## zinc-blende GaSb, Vac_Ga center, in the growth that favours it most
r2SCAN+rVV10 with HSE06 band edges results
remark: further charges may be stable
formation energy (charge +1, Fermi level at VBM): 2.48 eV
formation energy (charge -2, Fermi level at VBM): 2.72 eV
formation energy (charge -3, Fermi level at VBM): 2.86 eV